Simulation summary

Q: What does r2SCAN meta-GGA give for Ti2CSb (R-3m, no. 166)?
A: The volume of the unit cell (hexagonal axes, 12 atoms) is 182.3 Å³ and the volume per atom is 15.19 Å³.

Task: estimate the DFT (PBEsol) result for Hg4BeS4Te (Imm2, no. 44).
Answer: volume of the unit cell 486.3 Å³ and number of atoms in the cell 20

Q: What does PET-OMat-S (machine-learned potential) give for Ti3CdC (Pm-3m, no. 221)?
A: The volume of the unit cell (5 atoms) is 76.40 Å³.

Q: What does DFT (PBEsol) give for Ga5BP4Sb2 (Pmm2, no. 25)?
A: The volume of the unit cell is 250.2 Å³ and the number of atoms in the cell is 12.

Q: What does DFT (PBE) give for AuGaTe2 (R3m, no. 160)?
A: The volume of the unit cell (hexagonal axes) is 382.3 Å³ and the number of atoms in the cell is 12.

Task: estimate the HSE06 hybrid DFT result for La3Bi2Te (Immm).
Answer: volume of the unit cell 426.3 Å³, number of atoms in the cell 12 and volume per atom 35.52 Å³

Task: estimate the DFT-LDA result for PbHfS3 (Pnma, no. 62).
Answer: volume of the unit cell 441.1 Å³ and number of atoms in the cell 20

Q: What does r2SCAN meta-GGA give for Li4GaGe3 (P4/mmm, no. 123)?
A: The volume of the unit cell (Z = 1) is 123.8 Å³.